{"compound": "silver permanganate", "space_group": "P2₁/c", "system": "carbon incorporated on the oxygen sublattice, 4e site (0.2, 0.65, 0.09), in equilibrium with the decomposition products of the host", "method": "r2SCAN with HSE06 band edges", "formation energy with Fermi level in mid gap [eV]": 7.62}
{"compound": "YZnAsO", "space_group": "P4/nmm", "system": "As on O's site, in the growth that favours it most", "method": "r2SCAN with HSE06 band edges", "formation energy with Fermi level in mid gap [eV]": 4.38}
{"compound": "vysotskite (palladium sulfide)", "system": "hydrogen interstitial defect, in the growth limit that most favours this defect", "method": "r2SCAN with HSE06 band edges", "formation energy with Fermi level in mid gap [eV]": 0.57}
{"compound": "CdZnSe2", "space_group": "P3m1", "system": "F on Se's site, site 1b at 1/3 2/3 0.85, in the growth that favours it most", "method": "r2SCAN+rVV10 with HSE06 band edges", "formation energy with Fermi level in mid gap [eV]": 0.64}